DFT results

Q: What does r2SCAN+rVV10 give for Al2CaCl8 [I41/acd]?
A: The ⟨V_Bader⟩(Ca) is 13.6 Å^3, the ⟨V_Bader⟩(Al) is 4.5 Å^3 and the ⟨V_Bader⟩(Cl) is 34.5 Å^3.

Q: What does r2SCAN+rVV10 give for AuInSb [P3m1]?
A: The ⟨V_Bader⟩(Au) is 25.1 Å^3, the ⟨V_Bader⟩(In) is 21.1 Å^3 and the ⟨V_Bader⟩(Sb) is 26.5 Å^3.

Q: What does r²SCAN give for IrAuB [Fddd]?
A: The ⟨V_Bader⟩(Ir) is 16.1 Å^3, the ⟨V_Bader⟩(Au) is 17.3 Å^3 and the ⟨V_Bader⟩(B) is 6.4 Å^3.

Q: What does r²SCAN give for AsHf2 [Pnma]?
A: The ⟨V_Bader⟩(Hf) is 17.5 Å^3 and the ⟨V_Bader⟩(As) is 22.8 Å^3.

Q: What does r2SCAN+rVV10 give for BaPaS3 [Pnma]?
A: The ⟨V_Bader⟩(Ba) is 27.6 Å^3, the ⟨V_Bader⟩(Pa) is 20.1 Å^3 and the ⟨V_Bader⟩(S) is 31.9 Å^3.

Q: What does r2SCAN+U give for BiFeO6Tl2 [C2/c]?
A: The ⟨V_Bader⟩(Tl) is 19.0 Å^3, the ⟨V_Bader⟩(Bi) is 19.4 Å^3, the ⟨V_Bader⟩(Fe) is 7.8 Å^3 and the ⟨V_Bader⟩(O) is 14.3 Å^3.

Q: What does r²SCAN give for La3Ni2Rh7 [R-3m]?
A: The ⟨V_Bader⟩(La) is 19.6 Å^3, the ⟨V_Bader⟩(Ni) is 12.3 Å^3 and the ⟨V_Bader⟩(Rh) is 17.9 Å^3.

Task: estimate the r²SCAN result for Mg5Au4Ge [P4/mmm].
Answer: ⟨V_Bader⟩(Mg) 5.8 Å^3, ⟨V_Bader⟩(Au) 29.7 Å^3 and ⟨V_Bader⟩(Ge) 30.2 Å^3

Q: What does r²SCAN give for HfMg2Pd2 [Cmmm]?
A: The ⟨V_Bader⟩(Mg) is 13.4 Å^3, the ⟨V_Bader⟩(Hf) is 13.2 Å^3 and the ⟨V_Bader⟩(Pd) is 28.9 Å^3.

Task: estimate the r²SCAN result for Al4W3 [I4/mmm].
Answer: ⟨V_Bader⟩(W) 23.3 Å^3 and ⟨V_Bader⟩(Al) 9.2 Å^3

Q: What does r²SCAN give for ordered Mg1.5Zn1.5Ag [Pmmm]?
A: The ⟨V_Bader⟩(Mg) is 6.1 Å^3, the ⟨V_Bader⟩(Ag) is 26.8 Å^3 and the ⟨V_Bader⟩(Zn) is 20.9 Å^3.

Task: estimate the r²SCAN result for NaSrTlSn [F-43m].
Answer: ⟨V_Bader⟩(Na) 10.3 Å^3, ⟨V_Bader⟩(Sr) 21.0 Å^3, ⟨V_Bader⟩(Tl) 39.6 Å^3 and ⟨V_Bader⟩(Sn) 50.2 Å^3